Calculated properties

Within DD-r2SCANH, BeB<sub>2</sub>O<sub>4</sub> in R-3 is found to have an excess of the least direct gap over the band gap by DD-r2SCANH of 0.00 eV.